SevenNet-l3i5 (machine-learned potential) run on AgZrPO5 (C2/c) finished: unit cell volume (32 atoms) = 443.2 Å³
r2SCAN+U run on CaCu3Os4O12 (Im-3) finished: cell volume (Z = 2) = 420.0 Å³